Computed values

PW91 gives PtPdSi in F-43m, #216 a cell volume V of 189.4 Å³, a number of atoms in the cell of 12 and a volume per atom of 15.78 Å³.

DFT (LDA) gives ScNi3 in Pm-3m, #221 a cell volume V of 46.83 Å³ and a number of formula units Z of 1.

DFT-PBEsol gives cubic SnO2 in Pa-3, #205 a cell volume V (12 atoms) of 134.0 Å³.

DFT-HSE06 predicts that CdS in R3m, #160 has a cell volume V (hexagonal axes, 30 atoms) of 764.9 Å³.

MACE-MPA-0 (machine-learned potential) gives CoCuIn in P3m1, #156 a cell volume V of 86.35 Å³ and a number of formula units Z of 2.

PET-MAD-S 1.6+D3(BJ) (machine-learned potential) predicts that Cs2Pt in Fm-3m has a cell volume V (Z = 4) of 512.9 Å³.

DFT-r2SCAN gives orthorhombic LaLuO3 a cell volume V (Z = 4) of 292.7 Å³.

DFT-r2SCAN predicts that AgSn in Amm2 has a cell volume V (12 atoms) of 277.8 Å³.

r²SCAN+rVV10 predicts that C14H10N2O4W in C2/c has a cell volume V of 1355 Å³ and a number of formula units Z of 4.

DFT-HSE06 predicts that PbCdSn2Se4 in C2/m has a cell volume V of 430.8 Å³, a number of formula units Z of 2 and a volume per atom of 26.93 Å³.

r²SCAN+rVV10 gives La3AgN in Cmcm, #63 a cell volume V (20 atoms) of 516.0 Å³.

r²SCANh predicts that La2BiH3 in C2/m has a cell volume V of 463.4 Å³ and a number of formula units Z of 4.

r²SCAN+rVV10 gives HfNbCoSi2 in C2/m, #12 a cell volume V of 292.2 Å³, a number of formula units Z of 4 and a volume per atom of 14.61 Å³.

DFT-HSE06 predicts that Zn3Y in Pm-3m, #221 has a cell volume V of 78.73 Å³, a number of formula units Z of 1 and a volume per atom of 19.68 Å³.

SCAN gives SrAgBi in P6_3/mmc, #194 a cell volume V of 178.1 Å³, a number of atoms in the cell of 6 and a volume per atom of 29.68 Å³.

MACE-MPA-0 (machine-learned potential) predicts that GaAsO4 in I41/amd has a cell volume V (Z = 4) of 262.0 Å³.